Simulation summary

According to r2SCAN with HSE06's shift, melt-quenched amorphous Ge$_{21}$Sb$_{23}$Te$_{56}$ (at.%) (remark: a learned potential made the glass) has a refractive index at 1550 nm of 5.130.
According to r2SCAN with HSE06's shift, amorphous Ge43Sb25Se32 (remark: a learned potential made the glass) has a refractive index at 1550 nm of 4.442.